Formula; Symmetry; Method; Spacing between the uppermost valence band and the next one of like spin [eV]
IrBa4O6; R-3c; r2SCAN; 0.00
BiEu4I5; C2/m; r2SCAN+rVV10; 0.00
BiCm3O3; C2/m; r2SCAN; 0.01
MnNa3H7; Fmm2; r2SCAN; 0.72